Calculated properties

PET-OMat-S+D3(BJ) (machine-learned potential) predicts that hafnium trisulfide in P2_1/m has a unit cell volume of 158.4 Å³ and a number of atoms in the cell of 8.

r2SCAN gives NaTaN2 in R-3m a conventional cell volume (hexagonal axes, Z = 3) of 143.9 Å³ and a volume per atom of 11.99 Å³.

mBEEF predicts that ZrRu3B in Pm-3m has a conventional cell volume of 68.05 Å³, a number of formula units Z of 1 and a volume per atom of 13.61 Å³.

optB86b-vdW gives PtSbTe in P2_13 a cell volume V of 288.2 Å³ and a number of atoms in the cell of 12.

r2SCAN+D3 gives KTO in Pm-3m a cell volume V (5 atoms) of 63.10 Å³.

PBEsol predicts that CuCd in Pm-3m has a volume of the unit cell of 30.59 Å³, a number of formula units Z of 1 and a volume per atom of 15.30 Å³.

r2SCAN predicts that Rb2MgH3F in Immm has a conventional cell volume of 240.7 Å³, a number of atoms in the cell of 14 and a volume per atom of 17.19 Å³.

r2SCAN predicts that Na4BaSrCd2Sb4 in Pm has a unit cell volume of 366.2 Å³, a number of formula units Z of 1 and a volume per atom of 30.51 Å³.

r2SCAN predicts that SrLaFe2O6 in R-3 has a unit cell volume (hexagonal axes, 60 atoms) of 699.6 Å³.

r2SCAN gives Ti4Mn3Ru in Pmmm (remark: doubtful) a unit cell volume (Z = 1) of 112.7 Å³.

r2SCAN predicts that La6Ag3Au in Amm2 has a unit-cell volume of 587.0 Å³ and a number of formula units Z of 2.

HSE06 predicts that AlIn2AuO6 in P-1 has a unit cell volume of 112.1 Å³ and a number of atoms in the cell of 10.

PBE gives Mg5S3Te2 in I-4m2 a volume of the unit cell (20 atoms) of 541.5 Å³.

PBEsol gives thortveitite-type scandium pyrogermanate in C2/m a unit cell volume (22 atoms) of 273.2 Å³.

PBEsol gives hexagonal PtPb a cell volume V of 87.72 Å³ and a number of atoms in the cell of 4.

PET-OMAD-S+D3(BJ) (machine-learned potential) gives CdZnBr4 in P-1 a unit cell volume of 150.4 Å³, a number of formula units Z of 1 and a volume per atom of 25.06 Å³.

r2SCAN gives NbWMo6 in P4/mmm a cell volume V of 127.8 Å³ and a number of atoms in the cell of 8.

HSE06 gives Ta2Nb2Ru in I4/mmm a cell volume of 168.5 Å³ and a number of formula units Z of 2.

r2SCAN+U predicts that Li2FeCrO4 in P-1 has a unit cell volume (Z = 3) of 214.1 Å³.

HSE06 gives CaPbHf2O6 in Imm2 a unit-cell volume (20 atoms) of 268.1 Å³.

r2SCAN+rVV10 predicts that Al2Te5 in Cmc2_1 has a unit cell volume of 923.7 Å³ and a number of atoms in the cell of 28.

PBEsol predicts that CaYPTe in R3m has a unit-cell volume (hexagonal axes, 12 atoms) of 315.8 Å³.

SCAN+rVV10 predicts that boron nitride in P-6m2 has a volume of the unit cell of 35.02 Å³ and a number of atoms in the cell of 4.

Stillinger-Weber (force field) predicts that CdHg3Te4 in P-43m has a volume of the unit cell of 270.1 Å³, a number of atoms in the cell of 8 and a volume per atom of 33.77 Å³.

r2SCAN+rVV10 gives In2Te5(I) in Cc a volume of the unit cell (28 atoms) of 982.0 Å³.

MACE-MPA-0 (machine-learned potential) predicts that Sr3Mg2Sb4 in C2/m has a volume of the unit cell of 584.1 Å³ and a number of atoms in the cell of 18.

r2SCAN+rVV10 gives TeSe in I4/m a cell volume V (16 atoms) of 473.4 Å³.

r2SCAN predicts that Ti2Ta2Nb2C3 in C2/m has a unit-cell volume (Z = 2) of 246.6 Å³ and a volume per atom of 13.70 Å³.

PET-OMat-S (machine-learned potential) predicts that Pt2ZnGa2 in P-3m1 has a cell volume (5 atoms) of 83.76 Å³ and a volume per atom of 16.75 Å³.

BEEF-vdW gives Si4SeS in P-1 a unit cell volume (12 atoms) of 283.5 Å³.

PET-OMat-S (machine-learned potential) gives BaSnP2O8 in P-3m1 a volume of the conventional unit cell (Z = 1) of 183.9 Å³ and a volume per atom of 15.33 Å³.

MACE-MPA-0+D3(BJ) (machine-learned potential) gives CaPbZrTiO6 in Pm a volume of the conventional unit cell of 139.0 Å³ and a number of atoms in the cell of 10.